Simulation summary

- rhombohedral lanthanum aluminium oxide: r²SCANh (remark: without LO-TO splitting) highest-frequency Γ mode without LO–TO splitting 778 cm-1
- InZn3Ca4 (I4/mmm): PBEsol (remark: without LO-TO splitting) highest-frequency Γ mode without LO–TO splitting 194 cm-1